Q: What does r²SCAN with independent particles and HSE06's gap, at long wavelengths give for Sc2Ti2O7 [C2/m] (gap: HSE06, wavelength: 589, thickness: 500)?
A: The index of refraction n(λ → ∞) at the independent-particle level is 1.99 and the Δn(ω→0) in the IPA is 0.066.

Task: estimate the r²SCAN with independent particles and HSE06's gap, at long wavelengths result for AgVWO6 [P-1] (gap: HSE06, wavelength: 380, thickness: 500).
Answer: index of refraction n(λ → ∞) at the independent-particle level 2.29 and Δn(ω→0) in the IPA 0.344